First-principles data

HSE06 + spin-orbit coupling predicts that the AlSb0.75As0.25/Ga0.875Al0.125Sb heterojunction, pseudomorphic on AlSb0.75As0.25(001) has a CBO (second layer − the first layer) of -0.126 eV, a VBO (first layer − the second layer) of -0.586 eV, a calculated band gap of the first layer of 1.473 eV and a calculated band gap of the second layer of 0.761 eV.
HSE06 + spin-orbit coupling predicts that holes in the valence band of strontium pyroniobate (No. 63) has a (PF/τ)_max (300 K) of 13 ×10¹⁰ W/(m K² s), a (PF/τ)_max (600 K) of 26 ×10¹⁰ W/(m K² s) and a (PF/τ)_max (900 K) of 35 ×10¹⁰ W/(m K² s).
DD-RSH-CAM gives the point defect V_{F} in InAsF6 (No. 148) (remark: further charges may be stable) a (+1/0) charge transition level above the VBM of 2.40 eV, a (+1/0) charge transition level below the CBM of 4.34 eV, a (0/-1) charge transition level above the VBM of 3.02 eV and a (0/-1) charge transition level below the CBM of 3.72 eV.
r2SCAN predicts that La2YAu2Zn2Si4 (No. 71) has an ε′(633 nm) of 4.9 and an imaginary relative permittivity (2nk) at 633 nm of 17.
r²SCAN+U predicts that nickel tantalate (No. 60) has an average net Bader charge per Ni atom of 1.42 e, an average net Bader charge per Ta atom of 3.00 e and an average net Bader charge per O atom of -1.24 e.
r²SCAN+rVV10 gives rutile magnesium fluoride a bulk elastic modulus of 108 GPa. When MgF2 (P42/mnm) is measured, the bulk modulus is 100.93 GPa (rutile, polycrystal, 298 K, adiabatic, ultrasonic pulse).
r²SCAN+rVV10 gives C10H13NaO9 (No. 2) a C44 of 1.2 GPa, a C55 of 11.1 GPa, a C66 of 15.5 GPa, a C14 of 0.5 GPa, a C15 of 3.2 GPa and a C16 of -11.5 GPa.
PET-OMat-S (machine-learned potential) predicts that Hg3Zn4Te7 (R3m) (R3m order with 14% unlike pairs) has a formation energy per atom of -0.32 eV atom⁻¹.
r²SCAN+rVV10 predicts that trigonal Te(10-10) covered by cubic ZnS(110) has a work of separation W_sep of 0.219 J/m^2, a shortest nearest-neighbor distance across the interface of 2.89 Å and an interface dipole Δ of 0.462 eV.
r²SCAN and r²SCAN+rVV10 gives GeSe2 (Fdd2) a largest component of the Pockels tensor of 7.62 pm/V, a maximum n³r of 111 pm/V and a max. EO figure of merit n³r/εr (εr parallel to the field) of 14.3 pm/V.
HSE06 gives FeSb3(PO4)6 (No. 146) a calculated bandgap of 4.60 eV.
HSE06 gives lithium protactinium nitride (LiPaN2) (No. 141) a calculated bandgap of 2.93 eV.